Calculations on Sr₃La₂Ge₄ [#14] with r2SCAN yield an E_above_hull of 0.0 meV atom⁻¹, a cohesive energy of 4.06 eV/atom and a density ρ of 5.11 g cm⁻³.
With r2SCAN+rVV10 shifted to the HSE06 gap, we obtain for NbAtCl₃ [#71] a n (E ∥ a, λ = 589 nm) of 2.87, a refractive index nb at 589 nm of 2.54 and a refractive index along the c axis at 589 nm of 2.68.
Calculations on C₄H₄O₂ [#4] with HSE06+D3 yield a CBM effective mass of 1.78 m₀.
Calculations on Sr₃Mg₇Ag₂ [#166] with r2SCAN yield a worst-axis resistivity scaling figure of merit ρ0 × λ of 19.8 ×10⁻¹⁶ Ω m².
With r2SCAN, we obtain for 12L-perovskite Ba₄CeIr₃O₁₂ a mean atoms-in-molecules (AIM) basin volume for Ba of 23.0 Å3, a mean atoms-in-molecules (AIM) basin volume for Ce of 14.9 Å3, a mean atoms-in-molecules (AIM) basin volume for Ir of 11.6 Å3 and a mean atoms-in-molecules (AIM) basin volume for O of 12.8 Å3.
Calculations on NaFe4As12 [Im-3] (double counting: fixed, bands: r2scan, kelvin: 600) with r2SCAN+DMFT at 600 K with a fixed double counting, paramagnetic yield an energy gap from paramagnetic DMFT of 0.0 eV, a largest long-lived local moment along one axis in paramagnetic DMFT of 0.64 μ_B and a largest DMFT instantaneous local moment m_inst along the spin quantisation axis of 1.68 μ_B.
With r2SCAN, we obtain for Sc₂Co₁₂As₇ [#174] an avg. Bader charge (Sc) of 1.61 e, an avg. Bader charge (Co) of 0.08 e and an avg. Bader charge (As) of -0.59 e.
Calculations on SnSeS [#24] with PBEsol yield a highest zone-center phonon frequency of the computed cell of 326.8 cm⁻¹ and a mixing energy relative to SnSe₂ and SnS₂ in the I4̄2d structure of 1.892 meV atom⁻¹.
Calculations on Cu₂NiSn [#123] with HSE06 (remark: without LO-TO splitting) yield a maximum zone-center phonon frequency (no LO-TO splitting) of 212 cm⁻¹.
Calculations on the PtZn/3C-SiC(001) interface with r2SCAN with HSE06 band edges (remark: this method failed its lab check) yield a Schottky barrier Φn of 0.65 eV and a Schottky barrier Φp of 1.58 eV.
With optPBE-vdW, we obtain for InGa₆As₇ [#160] a computed bandgap energy of 0.00 eV.
Calculations on CaIrZnAl [#12] with r2SCAN (remark: metallic, and in good metals electrons carry most of the heat) yield a bulk/shear modulus ratio of 1.85, a speed of sound (longitudinal) of 3.78 km s⁻¹, a shear-wave speed cs of 2.12 km s⁻¹, a mean sound speed of 2.36 km s⁻¹, a θD of 260 K and a κph,min of 0.61 W m-1 K-1.